ilmenite SnZnO$_3$, +2.4% uniaxial strain along [0001] / r2SCAN+rVV10 / volume 11.4 Å3/atom
FrLiCm2O4 (space group Cmcm) / r2SCAN shifted to the HSE06 gap / refractive index at 589 nm for light polarized along a 2.12 / b-axis refractive index at 589 nm 2.06 / n$_c$(589 nm) 2.08
CoCu$_7$La$_8$O$_{24}$ (space group Pm$\bar{3}$m, #221) / r2SCAN+U / largest atomic magnetic moment 1.38 μB / magnetization 0.00 T / spin polarization ratio at the Fermi energy (absolute value) 66 %
SrTc2O8 (space group R-3), at 300 K / r2SCAN / cubic force at classical thermal amplitudes (% of harmonic) 14
Zn$_2$SrN$_2$ (space group P$\bar{3}$m1, #164) / r2SCAN + spin-orbit coupling (remark: The undoped crystal's own electrons and holes change the coefficient by 10 μV/K or more up to 10¹⁸ per cm³ at 900 K, and the second set's often at heavier doping and lower temperature too. Those values hang on the gap, and on giving electrons and holes the same relaxation time. r2SCAN usually makes a gap too narrow. HSE06 gives these bands a gap of 1.65 eV) / Seebeck tensor component S$_{aa}$ at 600 K without doping -514 μV K⁻¹ / Seebeck tensor component S$_{aa}$ at 900 K without doping -334 μV K⁻¹ / intrinsic S$_{cc}$(600 K) -619 μV K⁻¹ / intrinsic S$_{cc}$(900 K) -400 μV K⁻¹
Cu3Al (space group Pmmn), (001) surface, ending in CuAl over 2 Cu / r2SCAN / outward displacement of the outermost Cu atoms relative to the slab centre -0.16 Å / outward displacement of the outermost Al atoms relative to the slab centre -0.12 Å
PdY$_2$O$_4$ (space group Pbca, #61) / r2SCAN / hole mass along the b-axis 1.4 m₀ / hole effective mass along a 1.5 m₀
Pt$_2$TiMg (space group P4/mmm, #123) / r2SCAN / relative change in magnetic moment per unit volumetric strain, (dM/M)/(dV/V) -0.01 / inverse volume compressibility 161 GPa
IrNa$_2$O$_4$ (space group C2/m, #12), (001) surface plane, 10.4 Å film / vdW-DF-cx (remark: doubtful: it includes the strain energy of another functional's geometry) / E$_{surf}$ 0.58 J/m2
alpha-Mo$_3$Bi$_2$O$_{12}$, at 300 K / r2SCAN / κ$_L$ along a in a single 100 nm grain 0.84 W/mK / intragranular κ$_{lat}$ along the b axis (grain size 100 nm) 0.78 W/mK / κ$_L$ ∥ c (within one 100 nm grain) 0.66 W/mK
HfSiO4 (space group I41/amd), La on Hf's site next to Y on Hf's site / HSE06 (remark: a lower state of La_Hf–Y_Hf(+1) may be missing) / E(0/+1) - E$_{VBM}$ 0.24 eV / E$_{CBM}$ - E(0/+1) 7.00 eV
Li2SrPbBr6 (space group R3) / r2SCAN+rVV10 / energy separation between the two highest valence bands 0.47 eV
AgGd$_2$KS$_4$ (space group Cmcm, #63) / r2SCAN / net spin moment 0.00 μB per atom
SnZnMgF$_6$ (space group P312, #149) / r2SCAN / B/G 3.04 / speed of longitudinal sound waves 5.03 km s⁻¹ / transverse elastic wave velocity v$_t$ 2.41 km s⁻¹ / average acoustic velocity 2.71 km s⁻¹ / Debye temperature T$_D$ 336 K / κ$_L$,min 0.95 W/mK
GaAu$_4$Ca$_2$Ge$_3$ (space group P$\bar{4}$m2, #115), -0.5% uniaxial strain along [001] / TPSS / DOS near E$_F$ (about ±0.2 eV) 0.415 states/eV per atom
SnInCu (space group C2/m, #12) / r2SCAN / R at λ = 450 nm 78 % / R at λ = 550 nm 81 % / R at λ = 633 nm 82 % / R at λ = 650 nm 82 %
Al$_3$Ga$_2$InSb$_6$ (space group R3, #146) / r2SCAN / elastic stiffness coefficient c$_{13}$ 23.39 GPa / elastic stiffness coefficient c$_{33}$ 113.5 GPa / elastic stiffness coefficient c$_{44}$ 24.90 GPa / VRH Poisson's ratio 0.255 / empirically predicted hardness H$_V$ 4.652 GPa / polycrystalline P-wave velocity 4.380 km s⁻¹
ZnMoN2 (space group P63mc), at 300 K / r2SCAN / cubic force at classical thermal amplitudes (% of harmonic) 11 / 100 × τ$_{4ph}$⁻¹/τ$_{total}$⁻¹ for heat-carrying modes 8 / wave-like tunneling share of κ$_L$ in percent 1
monoclinic HfO$_2$, nearest-neighbor $\mathrm{S_{O}}$–$\mathrm{Ta_{Hf}}$ pair / HSE06 (remark: a level of S_O–Ta_Hf may be missing) / E(+1/+3) - E$_{VBM}$ 1.74 eV / E$_{CBM}$ - E(+1/+3) 3.94 eV / E(0/+1) - E$_{VBM}$ 4.31 eV / E$_{CBM}$ - E(0/+1) 1.38 eV / E(-1/0) - E$_{VBM}$ 4.89 eV / E$_{CBM}$ - E(-1/0) 0.80 eV
Ni$_2$CoTa$_3$Si$_3$ (space group P3m1, #156) / SevenNet-0 (machine-learned potential) / elastic stiffness coefficient c$_{11}$ 191.3 GPa / elastic stiffness coefficient c$_{12}$ 138.7 GPa / elastic stiffness coefficient c$_{13}$ 147.6 GPa / elastic stiffness coefficient c$_{33}$ 213.6 GPa / elastic stiffness coefficient c$_{44}$ -21.75 GPa
Ti$_3$NiS$_6$ (space group P$\bar{3}$1c, #163) / HSE06 / theoretical bandgap E$_g$ for a single spin orientation 1.13 eV
CeAc2CrO6 (space group Fm-3m) / r2SCAN+U / theoretical E$_{gap}$ 0.00 eV
La$_6$NTe$_5$ (space group C2/m, #12) / r2SCAN+rVV10 / theoretical electronic band gap E$_g$ with SOC included 0.00 eV
Sc$_2$C$_3$N$_6$ (space group R$\bar{3}$c, #167), (01$\bar{1}$2) surface plane / r2SCAN+rVV10 / surface ionization potential 6.62 eV
SrEu$_2$P$_2$O$_8$ (space group R$\bar{3}$m, #166) / r2SCAN / magnetization 0.99 T
Ag4In (space group I4/m) / TPSS / E$_{form}$ -0.05 eV atom⁻¹
CeNa$_2$K$_2$O$_4$ (space group C2/m, #12) / r2SCAN / average K vibrational frequency ω$_{av}$ 139 cm^-1 / average Na vibrational frequency ω$_{av}$ 228 cm^-1 / average Ce vibrational frequency ω$_{av}$ 157 cm^-1 / average O vibrational frequency ω$_{av}$ 319 cm^-1
SnIn$_2$O$_5$ (space group I4$_1$/amd, #141) / HSE06 / theoretical E$_g$ (direct) 2.31 eV
Ti3Ni2IrAl3 (space group P-62m) / r2SCAN / Curie point T$_c$ 62 K / mean-field ordering temperature 101 K / Curie–Weiss temperature 100 K / magnon bandwidth 251 meV
WTa$_2$C$_3$ (space group Pnma, #62) / r2SCAN / G 242 GPa / E-modulus 591 GPa
FeSb$_2$O$_6$ (space group P4$_2$/mnm, #136) / r2SCAN (remark: the magnetic order is undecided) / net spin moment 0.46 μB per atom
Au$_2$SrF$_8$ (space group P4/nnc, #126) / r2SCAN+rVV10 / sliding energy barrier 0.33 meV/Å^2 / interlayer slip barrier (harder-to-shear interface if there are two) 0.33 meV/Å^2